We ran DFT-PBE on Zr3Nb2C5 in I4/mmm, #139 and found that its cell volume (20 atoms) is 245.7 Å³.
When Ba2CaB2O6 in C2/m, #12 is calculated with DFT-r2SCAN, the unit-cell volume (Z = 2) is 304.6 Å³.
We ran r²SCAN+U on CuMgFeO3 in Pbca, #61 and found that its volume of the unit cell is 517.4 Å³ and its number of atoms in the cell is 48.
When cinnabar CdTe is calculated with DFT-PBEsol, the volume of the unit cell (Z = 3) is 180.3 Å³.
We ran AM05 on CaPd2Ge2 in I4/mmm, #139 and found that its conventional cell volume (Z = 2) is 185.9 Å³.
When BaSr2Ag3 in P4/mmm, #123 is calculated with DFT-r2SCAN, the conventional cell volume is 186.1 Å³ and the number of atoms in the cell is 6.
We ran SevenNet-0 (machine-learned potential) on Co2AlO4 in Imma, #74 (remark: not the ground state) and found that its volume of the conventional unit cell (Z = 4) is 285.4 Å³ and its volume per atom is 10.19 Å³.
When LiBH4 in P42/nmc is calculated with DFT-r2SCAN, the unit cell volume (12 atoms) is 92.64 Å³.
We ran DFT-HSE06 on KHI2 in R-3m, #166 and found that its unit cell volume (hexagonal axes, Z = 3) is 566.2 Å³ and its volume per atom is 47.19 Å³.
When Ba3W2O9 in P63/mmc, #194 is calculated with DFT-r2SCAN, the conventional cell volume (28 atoms) is 415.2 Å³.
We ran DFT-r2SCAN on Hg2Zn2STe3 in Pm and found that its unit cell volume is 235.9 Å³ and its number of formula units Z is 1.
We ran EAM (force field) on AgNiAl3 in P3m1, #156 and found that its volume of the unit cell is 85.45 Å³ and its number of formula units Z is 1.
When HgBeS2 in Cm, #8 is calculated with PET-OMat-S (machine-learned potential), the unit cell volume (16 atoms) is 315.4 Å³.
When Hf3Nb3Ge2Si in P-62m, #189 is calculated with DFT-PBEsol, the cell volume V (9 atoms) is 159.1 Å³ and the volume per atom is 17.68 Å³.
We ran DFT (LDA) on Zn5S4Se in R3m, #160 and found that its conventional cell volume (hexagonal axes) is 579.1 Å³ and its number of formula units Z is 3.
We ran r²SCANh on CsAgF6 in R-3, #148 and found that its conventional cell volume (hexagonal axes, 24 atoms) is 420.0 Å³.
When Ba2LaTaO6 in R-3 is calculated with vdW-DF-C09, the cell volume (hexagonal axes, Z = 3) is 480.5 Å³ and the volume per atom is 16.02 Å³.
When SrPbSn2O6 in R3, #146 is calculated with MACE-MPA-0 (machine-learned potential), the conventional cell volume (hexagonal axes) is 471.5 Å³ and the number of formula units Z is 3.
We ran PET-OMAD-S (machine-learned potential) on GaAlP2 in P2/m, #10 and found that its volume of the unit cell (8 atoms) is 164.5 Å³.
When CaMn2As2 in P-3m1, #164 is calculated with DFT-r2SCAN, the unit cell volume (Z = 1) is 107.7 Å³.
We ran DFT-PBEsol on PbSn5Se6 in C2/m, #12 and found that its conventional cell volume is 639.1 Å³, its number of atoms in the cell is 24 and its volume per atom is 26.63 Å³.
We ran DFT-HSE06 on SrSnTc2O6 in R3, #146 and found that its conventional cell volume (hexagonal axes, 30 atoms) is 373.2 Å³ and its volume per atom is 12.44 Å³.
We ran MS2 on SrBi2O6 in P-31m and found that its volume of the conventional unit cell (Z = 1) is 145.8 Å³.
We ran PET-MAD-S 1.6+D3(BJ) (machine-learned potential) on Mg2SiTe4 in I-42m, #121 and found that its volume of the conventional unit cell is 472.1 Å³ and its number of formula units Z is 2.